Crystal; Space group; Method; Magnetization M [Bohr magnetons per atom]
Pd₆CrHf; P4/mmm; PBEsol+SOC; 0.35
Sn₃Rh₃Fe₂Hf₃; Imm2; r²SCAN; 0.00